Task: estimate the r²SCAN result for NiSi4P4 (space group #1).
Answer: elastic shear modulus 68.1 GPa, Young's modulus 166 GPa, Poisson's coefficient ν 0.22, mass density 3.22 g/cm^3, hydrostatic bulk modulus 97.3 GPa and A^U 0.53

Task: estimate the r²SCAN result for ScAgZn2 (space group Fm-3m).
Answer: elastic shear modulus 41.3 GPa, Young's modulus 108 GPa, Poisson's coefficient ν 0.31, mass density 7.19 g/cm^3, hydrostatic bulk modulus 96.0 GPa and A^U 2.6

Task: estimate the r²SCAN result for CuNiGe2O6 (space group #2).
Answer: elastic shear modulus 55 GPa and Young's modulus 142 GPa

Task: estimate the r²SCAN result for the Co-Ni compound Co8Ni3 (space group #12).
Answer: elastic shear modulus 98.9 GPa, Young's modulus 258 GPa, Poisson's coefficient ν 0.30, mass density 9.16 g/cm^3, hydrostatic bulk modulus 220 GPa and A^U 1.9